Calculated properties

Within PET-MAD-S 1.6 (machine-learned potential), In2Al2Se5S (C2) is found to have a unit cell volume of 449.8 Å³, a number of formula units Z of 2 and a volume per atom of 22.49 Å³.
Within GFN1-xTB (tight binding), Ga5InN6 (R3) is found to have a unit cell volume (hexagonal axes, Z = 3) of 488.0 Å³ and a volume per atom of 13.56 Å³.
PdNiGe2 (P21/m) was studied in PET-OMAD-S (machine-learned potential), where its unit cell volume (8 atoms) equals 116.0 Å³.
Cr2OTeI2 (Pmm2) was studied in rev-vdW-DF2, where its volume of the unit cell equals 151.9 Å³ and its number of atoms in the cell equals 6.